Simulation summary

We ran r2SCAN+rVV10 on monoclinic Li3Ag9Au4Te8 (space group C2, No. 5) and found that its E-modulus is 37 GPa.
We ran r2SCAN+rVV10 on rhombohedral Zn8(ClO4)(NO3)15 (space group R3, No. 146) and found that its E-modulus is 27 GPa.